When AlVO5B (Cmc2_1) is calculated with r²SCAN+U, the total spin moment per formula unit is 0.00 μB.

We ran PBEsol on Ac2AsTe (R-3m) and found that its total spin moment per formula unit is 0.00 μB.

When InGaN2 (I-42d) is calculated with r2SCAN, the total spin moment per formula unit is 0.00 μB.

We ran r2SCAN on rock-salt neptunium monotelluride (remark: doubtful: the run may have ended in a false, metastable or unconverged electronic or spin state; other calculations of this phase find no net moment) and found that its total spin moment per formula unit is 4.43 μB.

We ran r²SCAN+rVV10 on TlZnS2 (P-3m1) and found that its total spin moment per formula unit is 0.00 μB.

We ran r2SCAN on Ti3LiNa2H3F18 (P1) and found that its total spin moment per formula unit is 0.00 μB.

When TiMo2B4 (Immm) is calculated with r2SCAN, the total spin moment per formula unit is 0.00 μB.

When ZnGd2 (I4/mmm) is calculated with r2SCAN, the total spin moment per formula unit is 15.97 μB.